According to r2SCAN meta-GGA, AgCuIn2Te4 (I-4) has a unit cell volume (Z = 2) of 514.3 Å³.
At the r2SCAN meta-GGA level, PtPbF$_6$ (#148) shows a volume of the unit cell (hexagonal axes, 24 atoms) of 378.1 Å³.
At the PET-MAD-S 1.6 (machine-learned potential) level, AgBiF$_4$ (#141) shows a cell volume V (Z = 4) of 363.2 Å³.
At the PET-MAD-S 1.6 (machine-learned potential) level, TiNb$_2$Si$_2$ (#127) shows a conventional cell volume of 156.0 Å³, a number of atoms in the cell of 10 and a volume per atom of 15.60 Å³.
According to MACE-MPA-0 (machine-learned potential), Hf2Pt2ZnHg (P-1) has a volume of the conventional unit cell of 108.9 Å³ and a number of formula units Z of 1.
According to r2SCAN meta-GGA, Ag$_5$Al (#10) has a volume of the conventional unit cell of 101.5 Å³ and a number of atoms in the cell of 6.
According to r2SCAN meta-GGA, RhCo2CuAl4 (R-3m) has a cell volume V (hexagonal axes) of 292.8 Å³, a number of atoms in the cell of 24 and a volume per atom of 12.20 Å³.
According to r2SCAN meta-GGA, NiTi$_4$O$_{10}$ (#88) has a unit cell volume (Z = 4) of 663.0 Å³.
At the revPBE level, HfNbN$_2$ (#187) shows a volume of the unit cell of 45.74 Å³ and a number of atoms in the cell of 4.
According to vdW-DF-cx, NbNi$_2$ (#71) has a unit cell volume (6 atoms) of 75.87 Å³.
According to HSE06 hybrid DFT, Li4Mn3Sn2O9 (P63cm) has a volume of the conventional unit cell (36 atoms) of 394.2 Å³ and a volume per atom of 10.95 Å³.
According to vdW-DF3-opt1, InSnSb (#156) has a cell volume (3 atoms) of 85.97 Å³.
At the r2SCAN meta-GGA level, DyNiZn (P-62m) shows a unit cell volume (Z = 3) of 156.5 Å³.
At the PBE+D3(BJ) level, SnZnO$_2$ (#99) shows a unit cell volume of 66.77 Å³ and a number of atoms in the cell of 4.
At the r2SCAN meta-GGA level, Ni$_8$ZnSn$_2$ (#71) shows a conventional cell volume (Z = 2) of 280.7 Å³.
According to MS2, U3Si (I4/mcm) has a volume of the conventional unit cell (16 atoms) of 290.1 Å³.
At the HSE06 hybrid DFT level, Cs$_2$Li$_4$UO$_6$ (#164) shows a cell volume V (13 atoms) of 191.5 Å³.
According to DFT (PBEsol), V$_4$CP$_2$ (#189) has a unit cell volume of 242.2 Å³ and a number of formula units Z of 3.
According to DFT (PBEsol), Ni$_2$AgAl$_3$ (#156) has a volume of the unit cell of 82.28 Å³ and a number of atoms in the cell of 6.
According to DFT (PBEsol), Ca$_3$Li$_4$In$_2$ (#12) has a unit cell volume of 434.2 Å³ and a number of formula units Z of 2.
At the HSE06 hybrid DFT level, Ni$_2$Al$_3$ (#139) shows a unit-cell volume of 125.1 Å³ and a number of formula units Z of 2.
According to r2SCAN+rVV10, Cu2InO4 (I41/a) has a volume of the conventional unit cell (28 atoms) of 285.6 Å³ and a volume per atom of 10.20 Å³.
According to r2SCAN meta-GGA, La2CF2 (P-3m1) has a unit cell volume (Z = 1) of 91.20 Å³.
According to DFT (PBEsol), AgBiTe2 (R-3m) has a unit cell volume (hexagonal axes) of 337.5 Å³, a number of atoms in the cell of 12 and a volume per atom of 28.13 Å³.
According to r2SCAN meta-GGA, Pb$_6$Mg$_4$Se$_4$TeS$_5$ (#6) has a conventional cell volume (20 atoms) of 502.8 Å³.
According to r2SCAN+U, Ti$_3$Ru$_2$Ir$_3$Si$_2$O$_{20}$ (#35) has a unit cell volume (60 atoms) of 597.0 Å³.
At the r2SCAN meta-GGA level, BaIrGe$_2$Sb (#107) shows a unit cell volume (Z = 2) of 231.5 Å³ and a volume per atom of 23.15 Å³.
According to optB86b-vdW, rock-salt HfC (Fm-3m) has a volume of the unit cell (Z = 4) of 99.33 Å³.
According to DFT (PBEsol), Ga$_3$Al$_3$As$_3$SbP$_2$ (#157) has a conventional cell volume (12 atoms) of 273.0 Å³.
At the DFT (PBEsol) level, HgTe (F-43m) shows a volume of the conventional unit cell of 276.9 Å³, a number of atoms in the cell of 8 and a volume per atom of 34.61 Å³.
At the r2SCAN+U+rVV10 level, NiTa$_2$F$_{12}$ (#2) shows a cell volume (15 atoms) of 193.9 Å³.
According to r2SCAN+rVV10, CsNi(SCN)$_3$ (#14) has a unit-cell volume (44 atoms) of 892.8 Å³ and a volume per atom of 20.29 Å³.